First-principles data

Calculations on MgHf2Zr6 (P-6m2) with r²SCAN yield an energy above hull of 99 meV/atom, a cohesive energy of 5.32 eV/atom, a states at Fermi level of 0.98 per eV per atom, an unenhanced Sommerfeld coefficient of 20.79 mJ/(mol K²), a density of 7.34 g/cm³ and a formation energy with spin-orbit coupling of 0.072 eV/atom. Calculations on Y3Pt2Au (P4/mmm) with r²SCAN yield an energy above hull of 67 meV/atom, a cohesive energy of 5.68 eV/atom, a states at Fermi level of 0.56 per eV per atom, an unenhanced Sommerfeld coefficient of 7.98 mJ/(mol K²), a density of 10.86 g/cm³ and a formation energy with spin-orbit coupling of -1.142 eV/atom. Calculations on Y2FeIn (P4/mmm) with r²SCAN yield an energy above hull of 168 meV/atom, a cohesive energy of 4.04 eV/atom, a states at Fermi level of 0.69 per eV per atom, an unenhanced Sommerfeld coefficient of 6.48 mJ/(mol K²) and a density of 6.03 g/cm³. With r²SCAN, we obtain for Ca2Fe12P7 (Pm) an energy above hull of 26 meV/atom, a cohesive energy of 4.47 eV/atom, a states at Fermi level of 0.37 per eV per atom, an unenhanced Sommerfeld coefficient of 18.5 mJ/(mol K²) and a density of 5.89 g/cm³. Calculations on hexagonal InGaO3 (P63/mmc) with r²SCAN yield an isochoric heat capacity (50 K) of 12.5 J/(mol K), an isochoric heat capacity (100 K) of 36.0 J/(mol K), an isochoric heat capacity (200 K) of 74.5 J/(mol K), an isochoric heat capacity (298 K) of 95.5 J/(mol K), an isochoric heat capacity (600 K) of 116.0 J/(mol K) and an isochoric heat capacity (1000 K) of 121.5 J/(mol K). Calculations on TiTaVIr (F-43m) with r²SCAN yield an energy above hull of 55 meV/atom, a cohesive energy of 6.67 eV/atom, a states at Fermi level of 0.59 per eV per atom, an unenhanced Sommerfeld coefficient of 5.52 mJ/(mol K²), a density of 12.8 g/cm³ and a formation energy with spin-orbit coupling of -0.569 eV/atom. With r²SCAN, we obtain for Au4InSn5 (Immm) an energy above hull of 57 meV/atom, a cohesive energy of 3.33 eV/atom, a states at Fermi level of 0.36 per eV per atom, an unenhanced Sommerfeld coefficient of 8.5 mJ/(mol K²), a density of 9.72 g/cm³ and a formation energy with spin-orbit coupling of -0.100 eV/atom. Calculations on a CaRhSi(100) slab (P4/nmm) (4.1 Å film) with PBEsol+DMFT yield an electronic heat capacity coefficient γ of 8.133 mJ/(mol K²). With r2SCAN+rVV10, we obtain for La4GaSeS2 (P2/m) an energy above hull of 47 meV/atom, a cohesive energy of 5.54 eV/atom, a states at Fermi level of 0.50 per eV per atom, an unenhanced Sommerfeld coefficient of 9.44 mJ/(mol K²) and a density of 5.81 g/cm³. Calculations on Hf3Rh4As4 (Pm) with r²SCAN yield an energy above hull of 88 meV/atom, a cohesive energy of 5.65 eV/atom, a states at Fermi level of 0.68 per eV per atom, an unenhanced Sommerfeld coefficient of 17.6 mJ/(mol K²), a density of 10.92 g/cm³ and a formation energy with spin-orbit coupling of -0.888 eV/atom. With r²SCAN, we obtain for La2Pt6ZnP (Pmmn) an energy above hull of 68 meV/atom, a cohesive energy of 5.69 eV/atom, a states at Fermi level of 0.53 per eV per atom, an unenhanced Sommerfeld coefficient of 12.4 mJ/(mol K²), a density of 13 g/cm³ and a formation energy with spin-orbit coupling of -0.970 eV/atom. With r²SCAN, we obtain for LaZnSi2 (I41/amd) an energy above hull of 63 meV/atom, a cohesive energy of 4.21 eV/atom, a states at Fermi level of 0.32 per eV per atom, an unenhanced Sommerfeld coefficient of 3.04 mJ/(mol K²) and a density of 5.44 g/cm³. With r2SCAN+rVV10, we obtain for amorphous Si66H34 at 2.218 g/cm³ (remark: a learned potential made the glass) a vibrational entropy at 300 K of 1.88 k_B per atom and a zero-point energy of 112 meV/atom. With PBEsol+DMFT, we obtain for a Heusler MgNi2Sb(110) slab (8.6 Å film) an electronic heat capacity coefficient γ of 6.416 mJ/(mol K²). With r²SCAN, we obtain for Pd2Pt5Ag (Pbam) an energy above hull of 33 meV/atom, a cohesive energy of 4.95 eV/atom, a states at Fermi level of 1.50 per eV per atom, an unenhanced Sommerfeld coefficient of 28.24 mJ/(mol K²), a density of 17.5 g/cm³ and a formation energy with spin-orbit coupling of -0.015 eV/atom. Calculations on GdMn2Ge2 (I4/mmm) with r²SCAN yield an energy above hull of 0.0 meV/atom, a cohesive energy of 4.22 eV/atom, a states at Fermi level of 0.51 per eV per atom, an unenhanced Sommerfeld coefficient of 6.05 mJ/(mol K²) and a density of 7.46 g/cm³. Calculations on LiHgN (F-43m) with r²SCAN yield an energy above hull of 615 meV/atom, a cohesive energy of 1.94 eV/atom, a states at Fermi level of 0.05 per eV per atom, an unenhanced Sommerfeld coefficient of 0.33 mJ/(mol K²), a density of 9.10 g/cm³ and a formation energy with spin-orbit coupling of 0.320 eV/atom. With r2SCAN+rVV10, we obtain for Co2NbSe3 (P21/m) an energy above hull of 91 meV/atom, a cohesive energy of 4.68 eV/atom, a states at Fermi level of 0.04 per eV per atom, an unenhanced Sommerfeld coefficient of 0.60 mJ/(mol K²) and a density of 6.27 g/cm³. Calculations on Hf3Ir4Al (P4/mmm) with r2SCAN, quasi-harmonic to first order, at constant pressure, with the electrons' part, if any yield a heat capacity at constant pressure at 300 K by r2SCAN of 195.2 J/(mol K). With r²SCAN, we obtain for CuCdAlS3 (Cm) a lowest optical phonon at the zone centre (negative if imaginary) of 59.99 cm⁻¹, a mean linear thermal expansion coefficient at 300 K of 7.117 10⁻⁶/K, a mean Grüneisen parameter at 300 K of 0.902, a heat capacity at constant pressure at 300 K of 133.80 J/(mol K) and an entropy at 298.15 K of 182.70 J/(mol K). With r²SCAN, we obtain for Ca2Pd4Al3 (Cmce) an energy above hull of 10 meV/atom, a cohesive energy of 4.32 eV/atom, a states at Fermi level of 0.39 per eV per atom, an unenhanced Sommerfeld coefficient of 8.28 mJ/(mol K²) and a density of 6.01 g/cm³. Calculations on Ba4Nb2WO12 (R3m) with r²SCAN yield a vibrational entropy (50 K) of 42 J/(mol K), a vibrational entropy (100 K) of 139 J/(mol K), a vibrational entropy (200 K) of 317 J/(mol K), a vibrational entropy (298 K) of 458 J/(mol K), a vibrational entropy (600 K) of 749 J/(mol K) and a vibrational entropy (1000 K) of 982 J/(mol K). Calculations on La8Sn3Sb3 (C2) with r2SCAN+rVV10 yield an energy above hull of 1 meV/atom, a cohesive energy of 4.90 eV/atom, a states at Fermi level of 0.96 per eV per atom, an unenhanced Sommerfeld coefficient of 31.6 mJ/(mol K²), a density of 6.59 g/cm³ and a formation energy with spin-orbit coupling of -1.143 eV/atom. Calculations on glassy silicon boron oxynitride (B/(Si+B) = 0.34, N/(N+O) = 0.59) with r2SCAN+rVV10 (remark: a learned potential made the glass) yield a vibrational entropy at 300 K of 1.26 k_B per atom and a zero-point energy of 118 meV/atom. Calculations on Ca6Cu6BiSbP4 (Amm2) with r2SCAN, harmonic yield a ratio of the lowest phonon gap's upper edge to its lower (1 if there is no gap) by r2SCAN of 1.15, a zero-point energy by r2SCAN of 31.4 meV per atom and a vibrational entropy at 298 K by r2SCAN of 601 J/(mol K). With r²SCAN, we obtain for Cu6AgZn12 (R-3) an energy above hull of 52 meV/atom, a cohesive energy of 2.37 eV/atom, a states at Fermi level of 0.23 per eV per atom, an unenhanced Sommerfeld coefficient of 10.3 mJ/(mol K²) and a density of 8.48 g/cm³. Calculations on Sc3Ir7Si4 (C2/m) with r²SCAN yield an energy above hull of 0.0 meV/atom, a cohesive energy of 6.80 eV/atom, a states at Fermi level of 0.31 per eV per atom, an unenhanced Sommerfeld coefficient of 10.2 mJ/(mol K²), a density of 12.41 g/cm³ and a formation energy with spin-orbit coupling of -1.030 eV/atom. Calculations on Ta2NbIn (P4/mmm) with PBEsol+DMFT yield an electronic heat capacity coefficient γ of 5.380 mJ/(mol K²). Calculations on Y3CuTe2 (C2/m) with r2SCAN+rVV10 yield an energy above hull of 71 meV/atom, a cohesive energy of 4.78 eV/atom, a states at Fermi level of 0.78 per eV per atom, an unenhanced Sommerfeld coefficient of 11.10 mJ/(mol K²), a density of 5.95 g/cm³ and a formation energy with spin-orbit coupling of -1.077 eV/atom. With PBEsol+DMFT, we obtain for RhNi6Au (P4/mmm) an electronic heat capacity coefficient γ of 74.320 mJ/(mol K²). With PBEsol+DMFT, we obtain for ordered Ta0.5Nb0.5Al3 (P4/mmm) (1 + 1 superlattice) (remark: doubtful: the result may have an error that comes from the set-up or the analysis) an electronic heat capacity coefficient γ of 1.556 mJ/(mol K²). Calculations on melt-quenched amorphous W45Al25Hf15Si15 with r²SCAN (remark: a learned potential made the glass; some cells are partly ordered) yield a vibrational entropy at 300 K of 3.79 k_B per atom and a zero-point energy of 37.4 meV/atom.